Task: estimate the r2SCAN+U result for CuCr4O12 in C2.
Answer: total magnetic moment per atom 0.06 μB/atom

Task: estimate the r²SCAN result for a (001) film of CsLiPbSe2 (about 10 Å thick (on the ordered crystal's own axes), with K for the outermost Cs).
Answer: CBM depth below vacuum 2.63 eV

Q: What does PBEsol give for Te in P3_121 (at 1.5 GPa) (remark: doubtful: two programs disagree under PBEsol)?
A: The linear thermal expansion coefficient parallel to the c axis at 300 K is 4.675 ×10⁻⁶ K⁻¹.
As measured, Te (A8, P3121) at ambient pressure has a linear thermal expansion coefficient of -1.6 10⁻⁶/K (along c).

Task: estimate the r2SCAN + spin-orbit coupling result for Sb2OTe2 in C2/m (remark: The undoped crystal's own electrons and holes change the coefficient by 10 μV/K or more up to 10¹⁹ per cm³ at 300 K, up to 10²⁰ at 600 K and up to 10²⁰ at 900 K, and the second set's often at heavier doping and lower temperature too. Those values, of which some even have their sign reversed, hang on the gap, and on giving electrons and holes the same relaxation time. r2SCAN usually makes a gap too narrow. HSE06 gives these bands a gap of 0.35 eV).
Answer: intrinsic S at T = 300 K along the principal axis with the smallest σ 182 μV K⁻¹, intrinsic S at T = 600 K along the principal axis with the smallest σ 139 μV K⁻¹ and intrinsic S at T = 900 K along the principal axis with the smallest σ 127 μV K⁻¹

Task: estimate the r²SCAN result for Ti4NbAu3 in P4/mmm.
Answer: stiffness matrix element C11 173 GPa, stiffness matrix element C12 135 GPa, stiffness matrix element C13 130 GPa, stiffness matrix element C33 156 GPa, stiffness matrix element C44 60.7 GPa and stiffness matrix element C66 61.4 GPa

Task: estimate the r²SCAN result for FeCuSb4 in P2/m.
Answer: average QTAIM charge of Fe 0.06 e, average QTAIM charge of Cu -0.11 e and average QTAIM charge of Sb 0.01 e

Q: What does r2SCANh give for Li2MgZnH6 in R3 (at 12 GPa)?
A: The computed direct gap Eg,dir is 4.664 eV.

Q: What does r2SCAN+rVV10 give for ThTe2Cl2 in C2/m?
A: The ħω_p (intraband, unscreened) is 3.16 eV, the smallest principal value of unscreened ħω_p is 0.08 eV, the lowest plasmon energy is 0.86 eV, the interband threshold energy Eib is 0.88 eV, the width of the transparent window on the high-energy side of the plasmon is 0.01 eV and the αs (opaque sample) is 65 %.

Q: What does HSE06 give for a V_S (q = 0) center (next to 3 Mg and 3 Y) in MgY2S3 in P-3m1 (supercell size: 24 atoms, reference: pure elements) (remark: doubtful: it includes the strain energy of another functional's geometry)?
A: The ΔEf is 4.40 eV.

Task: estimate the r2SCAN+U result for TlNiRu2O8 in C2/m.
Answer: atomic volume 15.5 Å³ per atom

Task: estimate the r²SCAN result for RaZn2P2 in P-3m1.
Answer: enthalpy of formation -0.70 eV/atom

Task: estimate the r2SCAN+rVV10 result for I4/mmm TiGa3(001) on Fm-3m CaF2(110).
Answer: shortest distance across the interface 2.20 Å and interfacial dipole 2.66 eV